Within r2SCAN, Ca3CoGa3 (C2/m, #12) is found to have a convex hull distance ΔE_hull of 72 meV per atom, a cohesive energy of the solid of 3.17 eV atom⁻¹, a D(E_F) of 0.50 per eV per atom, a γ_bare of 8.26 mJ/(mol K²) and a theoretical density of 3.98 g/cc.

CaLa4Mg5 (P4/mmm, #123) was studied in r2SCAN, where its convex hull distance ΔE_hull equals 7 meV per atom, its cohesive energy of the solid equals 2.75 eV atom⁻¹, its D(E_F) equals 0.81 per eV per atom, its γ_bare equals 19.0 mJ/(mol K²) and its theoretical density equals 3.77 g/cc.